Simulation summary

r2SCAN+rVV10 gives monoclinic FeMnSe4 [#10] a layer exfoliation energy of 22.0 meV/Å², an exfoliation energy per atom of 79 meV atom⁻¹, a monolayer density of states at the Fermi level of 0.09 per eV per atom and a band overlap energy of an isolated layer of 0.10 eV.
r2SCAN+rVV10 gives trigonal FSbSe [#156] a layer exfoliation energy of 20.4 meV/Å², an exfoliation energy per atom of 92 meV atom⁻¹ and a ΔV_vac across the monolayer of 0.05 eV.